Simulation summary

Formula, Symmetry, Functional, Unit cell volume (14 atoms) [Å³], Volume per atom [Å³]
Ba4SnSiSe8, "Pm, #6", r²SCAN+rVV10, 439.2, 31.37